Task: estimate the PBE+D3(BJ) result for Al<sub>4</sub>B<sub>4</sub>P<sub>5</sub>N<sub>3</sub> (Imm2) (remark: doubtful: the cell and its end members may not have kept one structure).
Answer: energy relative to the composition-weighted average of AlBN<sub>2</sub> and AlBP<sub>2</sub> in their Imm2 forms 103.0 meV atom⁻¹